First-principles data

We ran r²SCAN+SOC on MoZr2Si2 (P4/mbm, no. 127) and found that its conventional cell volume (10 atoms) is 171.2 Å³.
When TaCrScO7 (Fdd2, no. 43) is calculated with r²SCAN+rVV10, the conventional cell volume is 2112 Å³ and the number of atoms in the cell is 160.
When Ga6P2AsSb3 (P3m1, no. 156) is calculated with PBEsol, the conventional cell volume is 296.0 Å³ and the number of atoms in the cell is 12.
We ran r²SCAN+rVV10 on Cu2HfRuS5 (P63/mmc) and found that its conventional cell volume is 360.2 Å³ and its number of atoms in the cell is 18.
We ran LDA on Al3CoRh2 (P4/mmm, no. 123) and found that its conventional cell volume is 73.60 Å³, its number of formula units Z is 1 and its volume per atom is 12.27 Å³.
When BiYK2S4 (P2/m, no. 10) is calculated with LDA, the conventional cell volume (8 atoms) is 200.8 Å³.
When RuSrBa2O6 (I4/m, no. 87) is calculated with r2SCAN (remark: not the ground state), the conventional cell volume (Z = 2) is 310.3 Å³ and the volume per atom is 15.52 Å³.
We ran rSCAN on AcCsF4 (P4/mmm, no. 123) and found that its conventional cell volume (6 atoms) is 125.6 Å³.
We ran r²SCAN+rVV10 on PtTc3 (Pm-3m, no. 221) and found that its conventional cell volume is 56.96 Å³ and its number of formula units Z is 1.
When Cd4MgS5 (I-4m2, no. 119) is calculated with LDA, the conventional cell volume (20 atoms) is 470.6 Å³.
When L12 InAg3 is calculated with PBE, the conventional cell volume is 76.05 Å³ and the number of atoms in the cell is 4.
When Bi2SrO4 (R-3m, no. 166) is calculated with HSE06+D3, the conventional cell volume (hexagonal axes, 21 atoms) is 409.9 Å³.
We ran r2SCAN on w-BAs and found that its conventional cell volume (4 atoms) is 54.72 Å³.
We ran r2SCAN on GaIn3P3As (Pm, no. 6) and found that its conventional cell volume is 199.4 Å³ and its number of formula units Z is 1.
When Mg2ZnBN3 (P63/mmc) is calculated with r²SCAN+rVV10, the conventional cell volume (14 atoms) is 167.6 Å³.
When Zr2InN (P63/mmc) is calculated with r²SCAN+rVV10, the conventional cell volume (Z = 2) is 138.7 Å³.
We ran r2SCAN on O3-CoNaO2 and found that its conventional cell volume (hexagonal axes, Z = 3) is 111.3 Å³ and its volume per atom is 9.274 Å³.
We ran PBE on VLiCs2P2 (Ibam, no. 72) and found that its conventional cell volume (Z = 4) is 882.2 Å³ and its volume per atom is 36.76 Å³.
When Cd4Te3Se (P6_3mc, no. 186) is calculated with r2SCAN, the conventional cell volume is 536.3 Å³ and the number of formula units Z is 2.
We ran MACE-MPA-0 (machine-learned potential) on NaCdO2 (P4/mmm, no. 123) and found that its conventional cell volume is 52.01 Å³ and its number of formula units Z is 1.
We ran SevenNet-0 (machine-learned potential) on cubic TiCaO3 and found that its conventional cell volume (Z = 1) is 58.81 Å³.
When Ca3SrBa2As6 (R32, no. 155) is calculated with PET-MAD-S 1.6+D3(BJ) (machine-learned potential), the conventional cell volume (hexagonal axes, Z = 3) is 1077 Å³ and the volume per atom is 29.92 Å³.
We ran PBE on BePt2Ge (Fm-3m, no. 225) and found that its conventional cell volume is 223.1 Å³ and its number of atoms in the cell is 16.
We ran MS-PBEl on InAu3 (Pmm2, no. 25) and found that its conventional cell volume is 73.02 Å³ and its number of atoms in the cell is 4.